Ti₄PdAg (Cmmm); r²SCAN; crystallographic density D_x 6.797 g cm⁻³; mean NN distance 2.809 Å; a-axis lattice constant 4.152 Å; b lattice parameter 11.50 Å; unit-cell parameter c 4.153 Å; average Ti-site bond length (12 nearest neighbors) 2.858 Å